Computed values

Q: What does r2SCAN+U give for InCrTeO6 in P-31c (at 300 kelvin)?
A: The lattice thermal conductivity (a) is 19 W/(m K), the lattice thermal conductivity (b) is 19 W/(m K) and the lattice thermal conductivity (c) is 15 W/(m K).

Task: estimate the r2SCAN result for Ba3Cu2RuO9 in P-3m1 (at 300 kelvin) (remark: metallic, and in good metals electrons carry most of the heat; the lattice part leaves out scattering by electrons, so may be too high).
Answer: lattice thermal conductivity 2.0 W/(m K), isotopically pure lattice thermal conductivity 2.0 W/(m K), lattice thermal conductivity in 100 nm grains 1.8 W/(m K), lattice thermal diffusivity 0.73 mm²/s, isochoric heat capacity 2.79 MJ/(m³ K) and heat capacity weighted anharmonic linewidth percent of frequency 4.8

Task: estimate the r2SCAN result for BaNdCuO2(BO3) in P4bm (at 300 kelvin).
Answer: lattice thermal conductivity 3.4 W/(m K), isotopically pure lattice thermal conductivity 3.4 W/(m K), lattice thermal conductivity in 100 nm grains 2.6 W/(m K), lattice thermal diffusivity 1.4 mm²/s, isochoric heat capacity 2.46 MJ/(m³ K) and heat capacity weighted anharmonic linewidth percent of frequency 2.9

Q: What does r2SCAN give for RbSmO2 in R-3m (at 300 kelvin)?
A: The lattice thermal conductivity is 6.3 W/(m K), the isotopically pure lattice thermal conductivity is 6.5 W/(m K), the lattice thermal conductivity in 100 nm grains is 4.9 W/(m K), the lattice thermal diffusivity is 3.1 mm²/s, the isochoric heat capacity is 2.02 MJ/(m³ K) and the heat capacity weighted anharmonic linewidth percent of frequency is 2.2.

Task: estimate the r2SCAN result for SrCu2O3 in Cmmm (at 600 K).
Answer: lattice thermal conductivity (a) 5.9 W/(m K), lattice thermal conductivity (b) 4.2 W/(m K) and lattice thermal conductivity (c) 2.0 W/(m K)

Q: What does r2SCAN give for Al5C3N in P6_3/mmc (at 300 kelvin)?
A: The lattice thermal conductivity (a) is 17 W/(m K), the lattice thermal conductivity (b) is 17 W/(m K) and the lattice thermal conductivity (c) is 15 W/(m K).

Task: estimate the r2SCAN result for La4CuO7 in C2/m (at 600 K).
Answer: lattice thermal conductivity 2.1 W/(m K), isotopically pure lattice thermal conductivity 2.1 W/(m K), lattice thermal conductivity in 100 nm grains 1.8 W/(m K), lattice thermal diffusivity 0.81 mm²/s, isochoric heat capacity 2.62 MJ/(m³ K) and heat capacity weighted anharmonic linewidth percent of frequency 7.3

Q: What does r2SCAN give for huntite-type YAB (at 600 kelvin)?
A: The lattice thermal conductivity is 5.2 W/(m K), the isotopically pure lattice thermal conductivity is 5.2 W/(m K), the lattice thermal conductivity in 100 nm grains is 4.6 W/(m K), the lattice thermal diffusivity is 1.4 mm²/s, the isochoric heat capacity is 3.81 MJ/(m³ K) and the heat capacity weighted anharmonic linewidth percent of frequency is 2.4.

Q: What does r2SCAN give for palladium sulfate (PdSO4) in P4_2/m (at 300 kelvin)?
A: The lattice thermal conductivity is 14 W/(m K), the isotopically pure lattice thermal conductivity is 15 W/(m K), the lattice thermal conductivity in 100 nm grains is 8.9 W/(m K), the lattice thermal diffusivity is 7.3 mm²/s, the isochoric heat capacity is 1.94 MJ/(m³ K) and the heat capacity weighted anharmonic linewidth percent of frequency is 1.0.

Q: What does r2SCAN give for D019 Mn3Ge (at 300 kelvin) (remark: metallic, and in good metals electrons carry most of the heat; the lattice part leaves out scattering by electrons, so may be too high)?
A: The lattice thermal conductivity (a) is 9.8 W/(m K), the lattice thermal conductivity (b) is 9.8 W/(m K) and the lattice thermal conductivity (c) is 10 W/(m K).

Task: estimate the r2SCAN result for SrGeTeO6 in P312 (at 300 K).
Answer: lattice thermal conductivity 10 W/(m K), isotopically pure lattice thermal conductivity 10 W/(m K), lattice thermal conductivity in 100 nm grains 6.7 W/(m K), lattice thermal diffusivity 4.5 mm²/s, isochoric heat capacity 2.23 MJ/(m³ K) and heat capacity weighted anharmonic linewidth percent of frequency 1.1

Task: estimate the r2SCAN result for CdGaPS in R3m (at 600 K).
Answer: lattice thermal conductivity (a) 8.7 W/(m K), lattice thermal conductivity (b) 8.7 W/(m K) and lattice thermal conductivity (c) 6.7 W/(m K)